r²SCAN gives zinc tantalum nitride (Zn2TaN3) [Cmc21, #36] a unit cell volume (24 atoms) of 302.0 Å³.
PET-OMAD-S (machine-learned potential) gives SrCaLi2Sn2 [P-3m1] a unit cell volume (6 atoms) of 156.3 Å³ and a volume per atom of 26.04 Å³.
LDA gives epsilon-InSe [P-6m2, #187] a unit cell volume of 225.7 Å³ and a number of atoms in the cell of 8.
LDA predicts that calcium oxide (CaO2) [C2/c, #15] has a unit cell volume of 140.0 Å³ and a number of atoms in the cell of 12.
r2SCAN+U gives FeThI4Br2 [C2/m, #12] a unit cell volume (Z = 4) of 1527 Å³.
SevenNet-l3i5 (machine-learned potential) predicts that intermetallic Fe7Pd [R-3m, #166] has a unit cell volume (hexagonal axes) of 297.6 Å³ and a number of formula units Z of 3.
r2SCAN+rVV10 predicts that praseodymium cadmium antimonide (Pr2Cd3Sb4) [Cmcm, #63] has a unit cell volume (Z = 16) of 3936 Å³.
r²SCAN predicts that intermetallic LaNi2Pb [Pmma, #51] has a unit cell volume (Z = 2) of 163.4 Å³.